Simulation summary

[r2SCAN+U] cobalt iron oxide CoFe₃O₆ (P-1): unit cell volume (20 atoms) = 219.0 Å³
[r2SCAN+rVV10] zinc beryllium selenide ZnBe₂Se₃ (Cc): cell volume (Z = 4) = 448.8 Å³